First-principles data

compound	space group	functional	result
NaLi3Be2Te3S	Cm	HSE06	unit-cell volume 424.1 Å³; number of atoms in the cell 20; volume per atom 21.21 Å³
MgIr2O6	P-421m	r2SCAN	unit-cell volume 193.5 Å³; number of formula units Z 2
Zn3SSeTe	Imm2, orthorhombic	Stillinger-Weber (force field)	unit-cell volume (12 atoms) 286.1 Å³
MoFeB2	I41md, tetragonal	PBE	unit-cell volume (16 atoms) 150.0 Å³
InAlO3	Cm, monoclinic	vdW-DF-C09	unit-cell volume (20 atoms) 222.5 Å³
LiZrCuAu3	R3m	PBEsol	unit-cell volume (hexagonal axes, 18 atoms) 310.6 Å³; volume per atom 17.26 Å³
ZnBe2Se3	Cc, monoclinic	r2SCAN	unit-cell volume 454.1 Å³; number of atoms in the cell 24
AgIrO4	P-1, triclinic	r2SCAN	unit-cell volume 150.6 Å³; number of formula units Z 2